{"compound": "Ta3W3C2N4", "space_group": "P3m1", "method": "PET-OMAD-S (machine-learned potential)", "second-order elastic constant C44 [GPa]": 204.2, "Poisson's ratio (Hill)": 0.249}
{"compound": "AlPdTiLi", "space_group": "F-43m, no. 216", "method": "vdW-DF-cx", "second-order elastic constant C44 [GPa]": 111.2, "Poisson's ratio (Hill)": 0.244, "vL (polycrystal) [km s⁻¹]": 6.385, "shear sound speed (polycrystalline) [km s⁻¹]": 3.717, "Debye temperature ΘD from the average sound velocity [K]": 504.8}
{"compound": "Ni2Rh5Ti", "space_group": "I4/mmm, no. 139", "method": "PET-OMat-S (machine-learned potential)", "second-order elastic constant C44 [GPa]": 153.0, "Poisson's ratio (Hill)": 0.277, "vL (polycrystal) [km s⁻¹]": 5.870, "shear sound speed (polycrystalline) [km s⁻¹]": 3.258, "Debye temperature ΘD from the average sound velocity [K]": 454.8}
{"compound": "NiRhScY", "space_group": "F-43m, no. 216", "method": "DFT (PBEsol)", "second-order elastic constant C44 [GPa]": 38.50, "direction-averaged ωp [eV]": 5.607, "ρ0λ averaged over transport directions [10⁻¹⁶ Ω m²]": 9.551, "Poisson's ratio (Hill)": 0.358, "vL (polycrystal) [km s⁻¹]": 4.877, "shear sound speed (polycrystalline) [km s⁻¹]": 2.291}
{"compound": "ZnLi2GeTe4", "space_group": "I-42m, no. 121", "method": "MACE-MPA-0 (machine-learned potential)", "second-order elastic constant C44 [GPa]": 12.93, "Poisson's ratio (Hill)": 0.331, "vL (polycrystal) [km s⁻¹]": 3.003, "shear sound speed (polycrystalline) [km s⁻¹]": 1.508, "Debye temperature ΘD from the average sound velocity [K]": 161.4}
{"compound": "SrGeSSe", "space_group": "P4/mmm, no. 123", "method": "PET-OMat-S (machine-learned potential)", "second-order elastic constant C44 [GPa]": 18.58, "Poisson's ratio (Hill)": 0.265, "vL (polycrystal) [km s⁻¹]": 4.538, "shear sound speed (polycrystalline) [km s⁻¹]": 2.567, "Debye temperature ΘD from the average sound velocity [K]": 286.1}
{"compound": "Nb2LiNaTe4", "space_group": "P-3m1, no. 164", "method": "PET-OMat-S (machine-learned potential)", "second-order elastic constant C44 [GPa]": 25.50, "Poisson's ratio (Hill)": 0.265, "vL (polycrystal) [km s⁻¹]": 3.789, "shear sound speed (polycrystalline) [km s⁻¹]": 2.142, "Debye temperature ΘD from the average sound velocity [K]": 243.9}
{"compound": "ZnV3C2", "space_group": "P6_3/mmc, no. 194", "method": "PET-MAD-S 1.6 (machine-learned potential)", "second-order elastic constant C44 [GPa]": 114.0, "Poisson's ratio (Hill)": 0.190, "vL (polycrystal) [km s⁻¹]": 7.352, "shear sound speed (polycrystalline) [km s⁻¹]": 4.548, "Debye temperature ΘD from the average sound velocity [K]": 674.9}
{"compound": "CoPtGe", "space_group": "F-43m", "method": "DFT (PBEsol)", "second-order elastic constant C44 [GPa]": 48.29, "Poisson's ratio (Hill)": 0.370, "vL (polycrystal) [km s⁻¹]": 4.691, "shear sound speed (polycrystalline) [km s⁻¹]": 2.133, "Debye temperature ΘD from the average sound velocity [K]": 293.1}
{"compound": "ZnAuAgGeTe4", "space_group": "I-4, no. 82", "system": "superlattice with 1/1 periodicity", "method": "PET-OMat-S (machine-learned potential)", "second-order elastic constant C44 [GPa]": 22.37, "maximum zone-centre vibrational frequency of the computational cell [cm^-1]": 196.3, "Poisson's ratio (Hill)": 0.333, "vL (polycrystal) [km s⁻¹]": 3.192, "shear sound speed (polycrystalline) [km s⁻¹]": 1.597, "Debye temperature ΘD from the average sound velocity [K]": 169.4}
{"compound": "FrPbF3", "space_group": "R3c", "method": "B3LYP+SOC", "second-order elastic constant C44 [GPa]": 5.88, "Poisson's ratio (Hill)": 0.376, "vL (polycrystal) [km s⁻¹]": 2.065, "shear sound speed (polycrystalline) [km s⁻¹]": 0.921, "Debye temperature ΘD from the average sound velocity [K]": 107.0}
{"compound": "TiNi6Ge6", "space_group": "P6/mmm", "method": "PET-OMat-S (machine-learned potential)", "second-order elastic constant C44 [GPa]": 63.06, "Poisson's ratio (Hill)": 0.324, "vL (polycrystal) [km s⁻¹]": 5.223, "shear sound speed (polycrystalline) [km s⁻¹]": 2.663, "Debye temperature ΘD from the average sound velocity [K]": 374.7}